With PBEsol+SOC, we obtain for Co3Ga in I4/mmm a total magnetic moment of 3.68 μB/formula unit.
With DFT-r2SCAN, we obtain for BaMg2Ga2N4 in P4/m a total magnetic moment of 0.00 μB/formula unit.
Calculations on trigonal CrSe<sub>2</sub> (chromium diselenide) in P-3m1, #164 with rVV10 yield a total magnetic moment of 2.22 μB/formula unit.
With r2SCAN+U, we obtain for MnO2 in C2/m a total magnetic moment of 1.3 μB/formula unit.
With DFT-PBEsol, we obtain for cubic CeIr<sub>3</sub>B in Pm-3m, #221 a total magnetic moment of 0.13 μB/formula unit.
Calculations on orthorhombic CsSb<sub>3</sub>O<sub>4</sub>Br<sub>2</sub> in Amm2, #38 with DFT-r2SCAN yield a total magnetic moment of 0.00 μB/formula unit.
With DFT-r2SCAN, we obtain for orthorhombic Mg<sub>5</sub>Tl<sub>2</sub> in Ibam, #72 a total magnetic moment of 0.00 μB/formula unit.
Calculations on monoclinic Ba<sub>3</sub>EuPa<sub>2</sub>O<sub>9</sub> in C2, #5 with DFT-r2SCAN yield a total magnetic moment of 7.00 μB/formula unit.